Calculated properties

Al3 In1 (space group Pm3̄m) was studied in r2SCAN, where its unit cell volume equals 73.95 Å³ and its number of formula units Z equals 1.